Simulation summary

At the r2SCAN+rVV10 level, Si$_{0.85}$Al$_{0.15}$O$_{1.925}$ glass (remark: a learned potential made the glass) shows an amorphous limit of thermal conductivity (Cahill–Pohl) at 300 K of 1.1 W/(m K), a high-temperature minimum thermal conductivity (Cahill model) of 1.2 W/(m K), a P-wave velocity V$_{P}$ of 5.96 km/s and a transverse sound velocity of 3.60 km/s.

According to r²SCAN, Zr4ZnGeC2 in P-6m2 has a wavelength of the reflectance dip of 420 nm and a reflectance R(λ$_{dip}$) of 39 %.

According to r²SCAN, TlMnRuO$_{6}$ (thallium manganese ruthenium oxide) in #149 has a largest on-site spin moment (sphere-integrated) of 2.45 μB.

At the r²SCAN level, 189Os Mössbauer spectroscopy of ErOsB$_{4}$ (erbium osmium boride) in #55 shows an Os IS (vs. 189Ir source) of 0.12 mm/s.